DFT results

Crystal & Space group & Theory & Energy of formation [eV/atom] \\
\hline
BaSrCo2Rh4In8 & P2/m, monoclinic & HSE06 & -0.30 \\